Ca₂ZnAsP (P2₁/m, #11) by r²SCAN + spin-orbit coupling -> split-off energy Δso 0.17 eV, valence-band spin-splitting energy 0.00 meV, coefficient α of the SOC-induced valence-band spin splitting 0.00 eV Å, conduction-band spin splitting 0.00 meV, conduction band spin splitting parameter αc 0.00 eV Å